BaCaO6Zr2 (P4/mmm, no. 123) by r2SCAN meta-GGA → volume of the conventional unit cell 143.7 Å³, number of formula units Z 1
β-CCuNS (P6_3mc, no. 186) by r2SCAN meta-GGA → volume of the conventional unit cell 135.7 Å³, number of formula units Z 2
B2O6PtSr (R-3, no. 148) by r2SCAN meta-GGA → volume of the conventional unit cell (hexagonal axes, 30 atoms) 345.8 Å³
HfMoO5 (Pmn21) by DFT (PBE) → volume of the conventional unit cell 204.0 Å³, number of formula units Z 2
PbTe (P6_3/mmc, no. 194) by PET-OMat-S (machine-learned potential) → volume of the conventional unit cell (Z = 2) 175.1 Å³
AsB2N (Cmm2, no. 35) by GFN1-xTB (tight binding) (remark: doubtful: it relaxed to a cell whose proportions differ from the given one's by over 8%) → volume of the conventional unit cell 106.6 Å³, number of formula units Z 2
zinc-blende CaTe by r2SCAN meta-GGA → volume of the conventional unit cell (Z = 4) 354.6 Å³
F6KLuPb (Cmc2_1, no. 36) by DFT (PBE) → volume of the conventional unit cell 563.8 Å³, number of atoms in the cell 36
CuGeP3Si (Cm, no. 8) by HSE06 hybrid DFT → volume of the conventional unit cell 223.0 Å³, number of formula units Z 2
B4Dy2O9 (P-1, no. 2) by r2SCAN meta-GGA → volume of the conventional unit cell 274.2 Å³, number of atoms in the cell 30
ZrMoN2 (P-6) by SevenNet-l3i5 (machine-learned potential) → volume of the conventional unit cell (Z = 3) 142.4 Å³, volume per atom 11.87 Å³
BaC9Ta10 (P4/mmm, no. 123) by r2SCAN meta-GGA → volume of the conventional unit cell (20 atoms) 292.0 Å³, volume per atom 14.60 Å³
ordered Zr0.5Hf0.5N (P-6m2, no. 187) by DFT-LDA → volume of the conventional unit cell 45.13 Å³, number of atoms in the cell 4
Al5Ta3 (Pmmm, no. 47) by PET-OMat-S (machine-learned potential) → volume of the conventional unit cell 131.1 Å³, number of formula units Z 1
BaCaHfO6Zr (I-4, no. 82) by r2SCAN meta-GGA → volume of the conventional unit cell 276.1 Å³, number of atoms in the cell 20
PSc2Se (R3m, no. 160) by DFT (PBEsol) → volume of the conventional unit cell (hexagonal axes) 229.1 Å³, number of formula units Z 3
AlNi2SbZr2 (I-42d, no. 122) by DFT (PBEsol) → volume of the conventional unit cell 428.0 Å³, number of formula units Z 4, volume per atom 17.83 Å³
C4MoSiV2 (P3m1, no. 156) by HSE06 hybrid DFT → volume of the conventional unit cell (8 atoms) 90.02 Å³
B4C4GdSc (P4/m, no. 83) by r2SCAN meta-GGA → volume of the conventional unit cell 98.20 Å³, number of atoms in the cell 10
alpha-ITe by r²SCAN+rVV10 → volume of the conventional unit cell 624.3 Å³, number of formula units Z 8, volume per atom 39.02 Å³
CsSb3Te2 (Cm, no. 8) by r²SCAN+rVV10 → volume of the conventional unit cell (12 atoms) 438.0 Å³, volume per atom 36.50 Å³
CaO6V2 (Pmn2_1, no. 31) by HSE06 hybrid DFT → volume of the conventional unit cell (Z = 2) 234.2 Å³, volume per atom 13.01 Å³
Ni4SiP (P4/mmm) by r2SCAN meta-GGA → volume of the conventional unit cell (Z = 1) 71.58 Å³
BaNi2O6Si (C2/m, no. 12) by r²SCAN+U → volume of the conventional unit cell 979.2 Å³, number of atoms in the cell 80, volume per atom 12.24 Å³
P4Ta5 (I4/m, no. 87) by r2SCAN meta-GGA → volume of the conventional unit cell 314.6 Å³, number of atoms in the cell 18
bcc Fe (Im-3m, no. 229) by SevenNet-0 (machine-learned potential) → volume of the conventional unit cell 23.04 Å³, number of atoms in the cell 2
Cd5SSe2Te2 (R3m, no. 160) by DFT (PBE) → volume of the conventional unit cell (hexagonal axes) 948.3 Å³, number of formula units Z 3, volume per atom 31.61 Å³
AgScTe2 (I-42d, no. 122) by PET-OMat-S (machine-learned potential) → volume of the conventional unit cell (Z = 4) 553.1 Å³
WSb2F (P-3) by r²SCAN+rVV10 → volume of the conventional unit cell (72 atoms) 1601 Å³
Hf2AgIn3 (P4/mmm) by r2SCAN meta-GGA → volume of the conventional unit cell 125.0 Å³, number of formula units Z 1
AlAsIn2P2 (P3m1, no. 156) by PET-OMat-S (machine-learned potential) → volume of the conventional unit cell 152.5 Å³, number of formula units Z 1
CuSTeY (R-3m, no. 166) by r2SCAN meta-GGA → volume of the conventional unit cell (hexagonal axes, Z = 6) 568.2 Å³, volume per atom 23.68 Å³